Ba3B6O11F2 (space group P21), electrons; r2SCAN+SOC; Seebeck coefficient at 900 K and a carrier concentration of 1e+18 cm⁻³: -596 uV/K; Seebeck coefficient at 900 K and a carrier concentration of 1e+19 cm⁻³: -399 uV/K; Seebeck coefficient at 900 K and a carrier concentration of 1e+20 cm⁻³: -210 uV/K; Seebeck coefficient at 900 K and a carrier concentration of 1e+21 cm⁻³: -71 uV/K
CaAl2O4 (space group P21/m, No. 11); r²SCAN; me* (DOS): 3.1 m_e; conduction-band effective DOS at 300 K: 1.4e+20 per cm³; splitting between the lowest and second-lowest conduction bands: 0.63 eV; mh*: 1.3 m_e; valence-band density-of-states effective mass: 3.0 m_e; effective density of states in the valence band at 300 K: 1.3e+20 per cm³